Computed values

Compound	Space group	Case	Theory	Remark	Result
NaIrTe<sub>2</sub>	R3m, rhombohedral	-	HLE17	-	hole mass (harmonic mean over directions) 0.669 m_e
InAlS<sub>2</sub>	Pnma, orthorhombic	-	DFT-PBEsol	-	hole mass (harmonic mean over directions) 0.528 m_e; shear modulus (Hill average) 13.78 GPa; Young's modulus (Hill average) 34.40 GPa; Poisson's ratio (Hill average) 0.248; longitudinal speed of sound in a polycrystal 3.325 km/s
Sc<sub>2</sub>SnGeO<sub>7</sub>	Cm, monoclinic	-	DFT (r2SCAN)	doubtful	hole mass (harmonic mean over directions) 2.225 m_e
RbCN	R3m, rhombohedral	same cell size and shape as KCN	DFT-PBEsol	-	hole mass (harmonic mean over directions) 1.980 m_e
La<sub>2</sub>TeSeO<sub>6</sub>F<sub>2</sub>	P1, triclinic	-	r2SCAN+D4	-	hole mass (harmonic mean over directions) 2.261 m_e
In<sub>7</sub>GaSe<sub>5</sub>S<sub>3</sub>	P3m1, trigonal	external pressure of 4.5 GPa	rVV10	doubtful: the gap is so narrow that the bands may be inverted	hole mass (harmonic mean over directions) 0.238 m_e
CdHg<sub>2</sub>BeTe<sub>4</sub>	I-4, tetragonal	-	DFT-PBEsol	-	hole mass (harmonic mean over directions) 0.107 m_e; shear modulus (Hill average) 18.32 GPa; Young's modulus (Hill average) 48.50 GPa; elastic constant C11 61.11 GPa; elastic constant C12 37.96 GPa
HfZrPtS6	P3m1	-	GLLB-SC	-	hole mass (harmonic mean over directions) 1.390 m_e